First-principles data

BeI2 [I41/acd] by HSE06+D3 -> cell volume 2980 Å³, number of formula units Z 32
tungsten(VI) dichloride dioxide [Pmc2_1, No. 26] by rev-vdW-DF2 -> volume of the conventional unit cell (10 atoms) 237.3 Å³
GeO2 [Fddd] by r²SCAN -> volume of the unit cell 788.6 Å³, number of atoms in the cell 48, volume per atom 16.43 Å³
Zn3CdS4 [Amm2, No. 38] by HISS+SOC -> conventional cell volume 351.0 Å³, number of formula units Z 2